anatase TiO2 [I41/amd] (+2% biaxial strain in the (001) plane) was studied in r²SCAN, where its directionally averaged hole effective mass (harmonic mean) equals 1.430 m₀, its energy difference ΔE with respect to the unstrained lattice equals 8.632 meV/atom and its mean in-plane normal stress in the tension-positive convention equals 6.098 GPa. In the lab, unstrained TiO2 (anatase, I41/amd) shows a hole mass of 0.8 m_e.

3C-SiC [F-43m] (+2% uniaxial strain along [110], other dimensions held) was studied in GFN1-xTB (tight binding), where its directionally averaged hole effective mass (harmonic mean) equals 0.729 m₀, its energy difference ΔE with respect to the unstrained lattice equals 5.638 meV/atom and its longitudinal stress in uniaxial tension (+) or compression (−) equals 7.899 GPa. In the lab, unstrained SiC (3C, F-43m) shows a hole mass of 0.45 m_e.